When the point defect P_i in ordered Mg0.2Hg0.8S [I-4m2, no. 119] is calculated with the study of a defect (r²SCAN+rVV10, against HSE06's band edges), the defect formation energy at mid-gap under the most favorable growth conditions is 0.45 eV and the formation energy of the interstitial with the Fermi level at midgap, referenced to the pure element is 0.25 eV.
When the point defect H_i in Be4PoTe3 [I-42m, no. 121] is calculated with the study of a defect (r²SCAN, against HSE06's band edges), the defect formation energy at mid-gap under the most favorable growth conditions is 1.66 eV.
When the point defect H_i in Al2SiTe [I-42d, no. 122] is calculated with the study of a defect (r²SCAN, against HSE06's band edges), the defect formation energy at mid-gap under the most favorable growth conditions is 1.41 eV.
We ran the study of a defect (r²SCAN+rVV10, against HSE06's band edges) on the point defect Sb_i in ordered In0.75Ga0.25Sb [I-42m, no. 121] and found that its defect formation energy at mid-gap under the most favorable growth conditions is 2.56 eV and its formation energy of the interstitial with the Fermi level at midgap, referenced to the pure element is 2.56 eV.